Crystal, Space group, Theory, Mean atomic volume [Å³ per atom]
orthorhombic ScCuRhSi₂, "F222, No. 22", r2SCAN meta-GGA, 14.9